DFT results

1. CoPtNi6 (space group P4/mmm): PBE conventional cell volume (Z = 1) 92.50 Å³, volume per atom 11.56 Å³
2. orthorhombic CsMgZn3P3 (space group Pmm2): r²SCAN conventional cell volume 178.3 Å³, number of atoms in the cell 8, volume per atom 22.29 Å³
3. tetragonal MgSc2Ga (space group P4/mmm): PBEsol conventional cell volume (Z = 1) 79.34 Å³
4. BaAgAuF12 (space group Pmm2): PET-MAD-S 1.6+D3(BJ) (machine-learned potential) conventional cell volume (15 atoms) 247.6 Å³
5. BaRu (space group P63/mmc): r²SCAN conventional cell volume 119.0 Å³, number of formula units Z 2
6. cubic PdTe2 (space group Pa-3): optB88-vdW conventional cell volume (12 atoms) 311.6 Å³
7. tetragonal CaCu6Ge2 (space group P4/mmm): r²SCAN conventional cell volume (Z = 1) 132.5 Å³
8. BaCd2S3 (space group Immm): r²SCAN conventional cell volume 293.5 Å³, number of atoms in the cell 12, volume per atom 24.46 Å³